First-principles data

| crystal | symmetry | experimental value | theory | remark | ΔEf [eV atom⁻¹] |
|---|---|---|---|---|---|
| Sc4AlC2Pb | P-6m2 | - | PET-OMAD-S (machine-learned potential) | - | -0.55 |
| Cd2P3I | C2/c | - | r2SCAN | - | -0.33 |
| Zr12Sn2RuO28(AsO4) | I-42m | - | r2SCAN | - | -3.11 |
| Hf4CoRu3 | Pmmm | - | r2SCAN | - | -0.73 |
| epsilon-Ag3Sn | Pmmn | formation enthalpy -16.8 kJ/mol, or -0.0435 eV/atom (298 K) | MS-B86bl | - | -0.06 |
| La3Bi5Sc7IrO24 | P1 | - | r2SCAN | - | -2.82 |
| Sc4NCl6 | Pbam | - | r2SCAN | - | -2.25 |
| L12 Zr3Al | - | - | SCAN | - | -0.31 |
| SrPtGe2Si | I4mm | - | r2SCAN | - | -0.66 |
| GeSi12C | R3m | - | SCAN+rVV10 | doubtful: it includes the strain energy of another functional's geometry | 0.15 |
| Ba2Eu2Cu2Ti2O11 | P4/mmm | - | r2SCAN | - | -2.78 |
| YNaSn2S4 | P2/m | - | r2SCAN | - | -1.21 |
| delta-TaN | - | TaN (phase not stated): formation enthalpy -58.2 kcal/mol, or -1.26 eV/atom (298 K) | r2SCAN | - | -0.96 |
| CoPd2Ge7Sb | P1 | - | HSE06 | doubtful: it includes the strain energy of another functional's geometry | -0.02 |
| Ca2Cu5Au12 | R-3m | - | r2SCAN | - | -0.26 |
| CaNi4P3 | P4/mmm | - | r2SCAN+rVV10 | - | -0.76 |
| ZrGa2Al | I-4m2 | - | SevenNet-l3i5 (machine-learned potential) | - | -0.52 |
| La5In4Ga | P4/mmm | - | r2SCAN | - | -0.63 |
| HoMn2O5 | Pbam | - | r2SCAN+U | - | -2.70 |
| KGdS2 | R-3m | - | r2SCAN+rVV10 | - | -2.16 |
| Pt3Cd7 | I4/mmm | - | r2SCAN | - | -0.32 |
| CoSb3 | Pnnm | CoSb3 (skutterudite, Im-3): formation enthalpy -0.174 eV/atom | r2SCAN | - | 0.05 |
| Pt2AuZn | P4/mmm | - | r2SCAN | - | -0.31 |
| Tl2SnSb2Se6 | P-3 | - | r2SCAN+rVV10 | - | -0.39 |